{"formula": "triclinic Gd2NBr3", "sg": "P-1, #2", "xc": "r2SCAN+rVV10", "cell volume V (Z = 4) [Å³]": 632.6, "volume per atom [Å³]": 26.36}
{"formula": "triclinic Al17O21N3", "sg": "P1, #1", "xc": "r2SCAN", "unit cell volume [Å³]": 375.2, "number of formula units Z": 1}
{"formula": "rhombohedral HfV2Nb2N5", "sg": "R3m, #160", "xc": "r2SCAN", "unit cell volume (hexagonal axes, Z = 3) [Å³]": 302.5}
{"formula": "BaMg2AsBi", "sg": "Cm", "xc": "GAM", "unit cell volume [Å³]": 327.0, "number of atoms in the cell": 10, "volume per atom [Å³]": 32.70}
{"formula": "Rb2Cu2TeSe", "sg": "Amm2", "xc": "LDA", "unit-cell volume [Å³]": 388.9, "number of formula units Z": 2, "volume per atom [Å³]": 32.41}
{"formula": "WTe2", "sg": "R3m", "xc": "rVV10", "cell volume V (hexagonal axes) [Å³]": 240.8, "number of formula units Z": 3}
{"formula": "orthorhombic HfTaGe", "sg": "Pnma, #62", "xc": "PBEsol", "unit cell volume (12 atoms) [Å³]": 213.8, "volume per atom [Å³]": 17.82}
{"formula": "hexagonal Hf2CdC", "sg": "P6_3/mmc, #194", "xc": "r2SCAN", "conventional cell volume [Å³]": 140.4, "number of atoms in the cell": 8}
{"formula": "monoclinic Y6CuSe3S2", "sg": "C2/m, #12", "xc": "r2SCAN", "cell volume V [Å³]": 553.0, "number of atoms in the cell": 24}
{"formula": "RhNi2Al3", "sg": "P-3m1", "xc": "PBE", "unit cell volume [Å³]": 76.11, "number of atoms in the cell": 6}
{"formula": "tetragonal Hf2N (dihafnium nitride)", "sg": "P4_2/mnm, #136", "xc": "PBEsol", "unit cell volume (6 atoms) [Å³]": 90.07, "volume per atom [Å³]": 15.01}
{"formula": "orthorhombic Rb4ZnCrSe4", "sg": "Cmme, #67", "xc": "PBE", "unit cell volume (40 atoms) [Å³]": 1346}
{"formula": "trigonal BiGa2O3F3", "sg": "P31m, #157", "xc": "r2SCAN+rVV10", "unit cell volume (9 atoms) [Å³]": 115.0}
{"formula": "orthorhombic Zr5Si4", "sg": "Pnma, #62", "xc": "r2SCAN", "unit cell volume [Å³]": 667.4, "number of atoms in the cell": 36}
{"formula": "hexagonal Zr5Co3B", "sg": "P6_3/mcm, #193", "xc": "PBE", "unit cell volume [Å³]": 299.7, "number of formula units Z": 2, "volume per atom [Å³]": 16.65}
{"formula": "monoclinic Y7Th2C3N3F6", "sg": "Cm, #8", "xc": "r2SCAN", "unit cell volume [Å³]": 640.1, "number of atoms in the cell": 42}
{"formula": "BaMg2NiIn", "sg": "P4/mmm", "xc": "r2SCAN", "unit cell volume [Å³]": 128.0, "number of atoms in the cell": 5}
{"formula": "tetragonal NiBiIn4", "sg": "P4/mmm, #123", "xc": "WC", "volume of the conventional unit cell [Å³]": 150.2, "number of formula units Z": 1}
{"formula": "RuIrGaAl", "sg": "P4mm", "xc": "PET-OMat-S (machine-learned potential)", "unit cell volume [Å³]": 55.16, "number of atoms in the cell": 4, "volume per atom [Å³]": 13.79}
{"formula": "cubic Sc3Te4", "sg": "I-43d, #220", "xc": "r2SCAN", "volume of the unit cell [Å³]": 744.2, "number of atoms in the cell": 28}
{"formula": "cubic Ti4Co3Cu", "sg": "Im-3m, #229", "xc": "r2SCAN", "unit cell volume [Å³]": 218.2, "number of atoms in the cell": 16}
{"formula": "monoclinic NaSnAsSe3", "sg": "P2_1/m, #11", "xc": "r2SCAN+rVV10", "unit cell volume (Z = 2) [Å³]": 296.4, "volume per atom [Å³]": 24.70}
{"formula": "ZrSnPtSe6", "sg": "Cm", "xc": "optPBE-vdW", "unit cell volume [Å³]": 460.2, "number of atoms in the cell": 18}
{"formula": "tetragonal MgMn2S4", "sg": "I4_1/amd, #141", "xc": "r2SCAN", "cell volume (28 atoms) [Å³]": 539.6}